DFT results

Task: estimate the HSE06 result for Ag2Ga2STe3 (space group C2, monoclinic) (under 1.5 GPa).
Answer: distance from gallium to the furthest atom in its first coordination sphere 2.618 Å and (V − V_0)/V_0 -2.912 %

Q: What does r²SCAN give for CuCdGaS3 (space group Cm, monoclinic) ((001) in-plane biaxial strain of -3%)?
A: The distance from gallium to the furthest atom in its first coordination sphere is 2.332 Å and the ε_⊥ (normal to the (001) plane) is 3.355 %.